Sc3ZrN in P3m1, #156; DFT-r2SCAN; formation energy: -0.8 eV per atom
Sr4Ca3Au2 in C2/m; AM05; formation energy: -0.3 eV per atom
BeCd3S4 in P-43m, #215; DFT-r2SCAN; formation energy: -0.9 eV per atom
CdZr2Mo in P4/mmm, #123; RPA@r²SCAN; formation energy: -0.1 eV per atom